DFT results

We ran DFT (r2SCAN) on Ba3NiSn4 in Pmmn, No. 59 and found that its states at the Fermi level per eV per atom of its element (Ba 5d) is 0.76, its states at the Fermi level per eV per atom of its element (Ni 3d) is 0.75, its states at the Fermi level per eV per atom of its element (Sn 5s) is 0.032 and its states at the Fermi level per eV per atom of its element (Sn 5p) is 0.48.

When Mg5Rh3 in Cmmm, No. 65 is calculated with DFT (r2SCAN), the states at the Fermi level per eV per atom of its element (Rh 4d) is 0.21.